{"compound": "In4TeSeS2", "space_group": "P3m1", "method": "PET-OMAD-S+D3(BJ) (machine-learned potential)", "conventional cell volume [Å³]": 217.1, "number of formula units Z": 1}
{"compound": "zirconium tetrachloride (ZrCl4)", "space_group": "P2/c", "method": "PET-MAD-S 1.6+D3(BJ) (machine-learned potential)", "conventional cell volume (Z = 2) [Å³]": 274.0}
{"compound": "Sn2PbSi", "space_group": "P3m1", "method": "PET-OMat-S (machine-learned potential)", "conventional cell volume (Z = 2) [Å³]": 269.9, "volume per atom [Å³]": 33.74}
{"compound": "Pb5SnO8", "space_group": "P2_12_12", "method": "r²SCAN+rVV10", "conventional cell volume [Å³]": 492.8, "number of atoms in the cell": 28, "volume per atom [Å³]": 17.60}
{"compound": "Fe3CoB4", "space_group": "Cm", "method": "PET-OMat-S (machine-learned potential)", "conventional cell volume [Å³]": 126.7, "number of formula units Z": 2}
{"compound": "cubic barium stannate", "space_group": "Pm-3m", "method": "PET-MAD-S 1.6 (machine-learned potential)", "conventional cell volume [Å³]": 70.47, "number of formula units Z": 1, "volume per atom [Å³]": 14.09}
{"compound": "La2Au", "space_group": "P-62m", "method": "DFT-r2SCAN", "conventional cell volume (9 atoms) [Å³]": 269.6}
{"compound": "AsSb2P3", "space_group": "Cm", "method": "r²SCAN+D3(BJ)", "conventional cell volume [Å³]": 297.2, "number of atoms in the cell": 12}
{"compound": "NaPS2", "space_group": "R3m", "method": "DFT-r2SCAN", "conventional cell volume (hexagonal axes, Z = 3) [Å³]": 224.1}
{"compound": "Y4ZrSi", "space_group": "Cmcm", "method": "DFT-r2SCAN", "conventional cell volume [Å³]": 4046, "number of atoms in the cell": 144, "volume per atom [Å³]": 28.10}
{"compound": "K3NaS2", "space_group": "P-4m2", "method": "DFT-r2SCAN", "conventional cell volume [Å³]": 188.6, "number of formula units Z": 1}
{"compound": "Al4B2N4AsP", "space_group": "Cm", "method": "PET-OMat-S (machine-learned potential)", "conventional cell volume [Å³]": 278.0, "number of formula units Z": 2, "volume per atom [Å³]": 11.58}
{"compound": "Al4As3Bi", "space_group": "P3m1", "method": "GFN1-xTB (tight binding)", "conventional cell volume [Å³]": 201.5, "number of atoms in the cell": 8, "volume per atom [Å³]": 25.19}
{"compound": "Sc4AgAl12", "space_group": "Im-3m", "method": "DFT-r2SCAN", "conventional cell volume (34 atoms) [Å³]": 597.4}
{"compound": "CsEr2Cu3S5", "space_group": "Cmcm", "method": "DFT-r2SCAN", "conventional cell volume [Å³]": 914.3, "number of formula units Z": 4}
{"compound": "CeRuCo", "space_group": "Imma", "method": "DFT-PBEsol", "conventional cell volume [Å³]": 189.0, "number of atoms in the cell": 12}